{"compound": "NaLi7O8", "space_group": "Imm2", "method": "HSE06 hybrid DFT", "unit cell volume (32 atoms) [Å³]": 329.4, "volume per atom [Å³]": 10.29}
{"compound": "Ga3NAs2", "space_group": "Imm2", "method": "DFT (PBEsol)", "cell volume V (12 atoms) [Å³]": 218.7, "volume per atom [Å³]": 18.22}
{"compound": "Bi(PO3F)(IO3)", "space_group": "P21/c", "method": "r2SCAN+rVV10", "cell volume V [Å³]": 546.8, "number of atoms in the cell": 40, "volume per atom [Å³]": 13.67}
{"compound": "HfZr3Se8", "space_group": "Pmmm", "method": "MACE-MPA-0 (machine-learned potential)", "remark": "doubtful: it relaxed to a cell whose proportions differ from the given one's by over 8%", "conventional cell volume [Å³]": 279.4, "number of atoms in the cell": 12, "volume per atom [Å³]": 23.28}
{"compound": "ordered Cs0.5Rb0.5N3", "space_group": "R-3m", "method": "r2SCAN meta-GGA", "volume of the unit cell (hexagonal axes, 24 atoms) [Å³]": 616.1}
{"compound": "ordered Ta0.25Nb0.75B", "space_group": "Cm", "method": "HSE06 hybrid DFT", "volume of the conventional unit cell (16 atoms) [Å³]": 179.9}
{"compound": "HfTiN2", "space_group": "P4/mmm", "method": "MACE-MPA-0 (machine-learned potential)", "cell volume [Å³]": 43.05, "number of formula units Z": 1}
{"compound": "Ga2In2Se3Te3", "space_group": "P2/m", "method": "rVV10", "conventional cell volume (10 atoms) [Å³]": 277.1, "volume per atom [Å³]": 27.71}
{"compound": "Ti3MoC2N2", "space_group": "P4mm", "method": "DFT (PBEsol)", "volume of the unit cell (8 atoms) [Å³]": 77.27, "volume per atom [Å³]": 9.659}
{"compound": "β-CdC2O4", "method": "r2SCAN+D4", "unit cell volume [Å³]": 161.8, "number of atoms in the cell": 14}
{"compound": "BN", "space_group": "F-43m", "method": "DFT (PBEsol)", "unit-cell volume (Z = 4) [Å³]": 46.83}
{"compound": "W3TaGe2Si6", "space_group": "C2/m", "method": "SevenNet-l3i5 (machine-learned potential)", "conventional cell volume (Z = 2) [Å³]": 345.7, "volume per atom [Å³]": 14.40}
{"compound": "LaIrAuSn2", "space_group": "P21/m", "method": "r2SCAN meta-GGA", "unit cell volume [Å³]": 231.5, "number of atoms in the cell": 10}
{"compound": "Ga2SnAs2Se", "space_group": "R3m", "method": "r2SCAN meta-GGA", "unit cell volume (hexagonal axes) [Å³]": 442.3, "number of atoms in the cell": 18}
{"compound": "Mn3Co2Ge5", "space_group": "P3m1", "method": "r2SCAN meta-GGA", "unit cell volume [Å³]": 474.3, "number of formula units Z": 3}
{"compound": "Sn2PbHgSeTe3", "space_group": "Amm2", "method": "DFT (PBEsol)", "unit cell volume (Z = 2) [Å³]": 484.4}
{"compound": "Na2Pt3S4", "space_group": "R-3m", "method": "HSE06 hybrid DFT", "volume of the unit cell (hexagonal axes) [Å³]": 637.2, "number of formula units Z": 3}
{"compound": "ordered Zn0.25Mg0.75S", "space_group": "Fmm2", "method": "PET-OMat-S+D3(BJ) (machine-learned potential)", "volume of the unit cell (32 atoms) [Å³]": 689.4, "volume per atom [Å³]": 21.54}
{"compound": "TlNpH2Cl8", "space_group": "P-1", "method": "r2SCAN+rVV10", "cell volume [Å³]": 297.7, "number of atoms in the cell": 12}
{"compound": "KBiZr2O6", "space_group": "R3", "method": "r2SCAN meta-GGA", "unit cell volume (hexagonal axes, 30 atoms) [Å³]": 431.0}
{"compound": "cubic SrTiO3", "space_group": "Pm-3m", "method": "rigid-ion Morse (force field)", "volume of the conventional unit cell (Z = 1) [Å³]": 60.36}
{"compound": "In5Ga2N7", "space_group": "I-4m2", "method": "HSE06 hybrid DFT", "unit cell volume (Z = 2) [Å³]": 397.7}
{"compound": "TiMoS2Te2", "space_group": "P-6m2", "method": "rev-vdW-DF2", "unit cell volume (6 atoms) [Å³]": 128.9, "volume per atom [Å³]": 21.48}
{"compound": "La2Au6Si", "space_group": "P-3m1", "method": "r2SCAN+rVV10+SOC", "volume of the unit cell [Å³]": 186.4, "number of atoms in the cell": 9}